DFT results

CrPt6Bi (space group P4/mmm) / DFT-PBEsol (remark: doubtful) / magnetocrystalline anisotropy K per atom (K > 0 for an easy axis): 0.292 meV/atom